{"compound": "monoclinic Al₄PSb₃", "space_group": "Cm, No. 8", "method": "PET-MAD-S 1.6 (machine-learned potential)", "volume of the conventional unit cell [Å³]": 432.2, "number of formula units Z": 2, "volume per atom [Å³]": 27.01}
{"compound": "cubic InAlO₃", "space_group": "Pm3̄m, No. 221", "method": "LDA", "volume of the conventional unit cell (5 atoms) [Å³]": 48.17}
{"compound": "orthorhombic Ba₂CaPbTi₄O₁₂", "space_group": "Fmm2, No. 42", "method": "PBEsol", "volume of the conventional unit cell [Å³]": 983.0, "number of formula units Z": 4}
{"compound": "hexagonal La₃AgGeS₇", "space_group": "P6₃, No. 173", "method": "r²SCAN", "volume of the conventional unit cell [Å³]": 561.4, "number of atoms in the cell": 24}
{"compound": "monoclinic CaInTaO₅", "space_group": "C2/c, No. 15", "method": "r²SCAN", "volume of the conventional unit cell (32 atoms) [Å³]": 481.6}
{"compound": "LiYZrON2", "space_group": "R3m", "method": "r2SCAN+rVV10", "volume of the conventional unit cell (hexagonal axes) [Å³]": 231.1, "number of atoms in the cell": 18, "volume per atom [Å³]": 12.84}
{"compound": "monoclinic PbSi₂N₄", "space_group": "P2₁/m, No. 11", "method": "GFN1-xTB (tight binding)", "volume of the conventional unit cell (14 atoms) [Å³]": 192.2}
{"compound": "trigonal MgZnPI", "space_group": "P3m1, No. 156", "method": "PBEsol", "volume of the conventional unit cell [Å³]": 111.2, "number of atoms in the cell": 4, "volume per atom [Å³]": 27.79}